Formula & Space group & Method & Result \\
\hline
Co$_3$Ga$_3$Ge & R$\bar{3}$m & r2SCAN & mean imaginary part of the interband dielectric function from 800 to 2500 nm 18 \\
K$_2$NiPt$_3$O$_6$ & R$\bar{3}$m & r2SCAN & T$_C$ 243 K; T$_{ord}$ (mean field) 490 K; θ$_{CW}$ 183 K; magnon bandwidth 653 meV \\
Y$_4$Ir$_2$Zn & R$\bar{3}$m & r2SCAN & volume-specific absorption cross-section σ$_{abs}$/V of a small sphere in H₂O (400–700 nm) 20 μm²/μm³; volume-specific absorption cross-section σ$_{abs}$/V of a small sphere in H₂O (700–1350 nm) 8.4 μm²/μm³ \\
Pm-3m KTaO3(100) on Imma SiB3(110), fit 2 & - & r2SCAN+rVV10 with HSE06 band edges & valence band step from SiB$_3$ to KTaO$_3$ -2.84 eV; conduction band step from SiB$_3$ to KTaO$_3$ -1.60 eV \\